Simulation summary

Compound & Method & Interfacial dipole energy [eV] \\
\hline
K3AuO(100)/WO3(001) interface & r2SCAN+rVV10 & -3.66 \\